Computed values

* Ba6SbB3S12 [P21/c]: revPBE (remark: it relaxed far from the starting structure) unit-cell volume (Z = 4) 2440 Å³
* NbSi2C3 [I-4m2]: r²SCAN unit cell volume 140.0 Å³, number of atoms in the cell 12
* As2Sb2TeSe2 [Pm]: rVV10 conventional cell volume 393.3 Å³, number of atoms in the cell 14
* Mn2CoNi [Pmmm]: PBEsol cell volume V 42.38 Å³, number of atoms in the cell 4